According to LDA, LiBaSb (P63/mmc) (remark: without LO-TO splitting) has an ω_max(Γ) of 357 cm⁻¹. According to r²SCAN+rVV10 shifted to the HSE06 gap, Ag2TcBr6 (R-3) has a long-wavelength limit of the optical refractive index n_∞ of 2.37, a clamped-ion dielectric permittivity ε(∞) of 5.64, an index of refraction n for 589 nm light of 2.98, a birefringence in the long-wavelength limit of 0.128, an optical anisotropy Δn (589 nm) of 0.454 and a threshold energy for direct absorption of 1 per micrometer of 2.11 eV. At the r²SCAN+rVV10 level, AgIn3Sn2Se8 (#160) shows a spectral extent of optical hyperbolicity of 0.00 eV and an interband ε_2 averaged over 800–2500 nm of 3.5. According to r²SCAN, BeP2 (C2/c) (at 300 K) has a cubic anharmonic force as a percentage of the harmonic force at classical thermal displacements of 13, a percent 4-phonon contribution to τ⁻¹ of heat-carrying phonons of 5 and an off-diagonal contribution to lattice thermal conductivity in percent of 0.00. According to r²SCAN+rVV10, Y4GaGeTe2 (#10) has a C46 of 24.5 GPa. According to r²SCAN+rVV10, Nb2S5 (P21/m) has a V/N of 20.1 Å³ per atom. At the r²SCAN level, Ag4Zn8In (Pmm2) shows an ε_2^inter(0.5 eV) of 142, an ε_2^inter(0.75 eV) of 80, an ε_2^inter(1 eV) of 40, an ε_2^inter(1.25 eV) of 24, an ε_2^inter(1.5 eV) of 19 and an ε_2^inter(2 eV) of 18. At the r²SCAN level, Mo2FeCo3 (#194) shows a net magnetic moment μ of 1.30 μB/atom. According to HSE06, B on Si's site next to Si on Hf's site in HfSiO4 (I41/amd) (remark: the host may rearrange around B_Si–Si_Hf(+2)) has a metastable transition level ε(+/2+) measured from the VBM of 0.51 eV and a metastable transition level ε(+/2+) measured down from the CBM of 6.73 eV. At the r²SCAN+U+rVV10 level, CoTa2F12 (#2) shows a convex hull distance ΔE_hull of 0.0 meV per atom, a mass per unit volume of 5.47 g/cm³ and a DFT+SOC formation energy of -3.265 eV per atom. According to r²SCAN+rVV10, AuC3NH5Cl (#11) has a m_h* (∥ b) of 1.2 m₀, an effective hole mass along a direction 4° from the a axis of 5.8 m₀ and a hole effective mass at 4 degrees from the direction perpendicular to the ab plane of 44 m₀. At the r²SCAN+U level, Ni2GaSbO6 (R3) shows a shear modulus G of 94.8 GPa, a Young's modulus E of 246 GPa, a Poisson's ratio ν of 0.30, a mass per unit volume of 6.52 g/cm³, a B of 202 GPa and a universal anisotropy index A^U of 0.11.